compound, space group, theory, remark, result
monoclinic GaK3P2, "C2/c, No. 15", GGA-PBE, -, unit-cell volume 906.5 Å³; number of formula units Z 4
orthorhombic Ti2CN, "Pmmn, No. 59", GGA-PBEsol, -, unit cell volume 76.78 Å³; number of formula units Z 2
cubic BiRuSr2O6, "Fm-3m, No. 225", GGA-PBEsol, not the ground state, conventional cell volume (Z = 4) 582.3 Å³
rock-salt InN, Fm-3m, WC, -, cell volume V (Z = 4) 102.7 Å³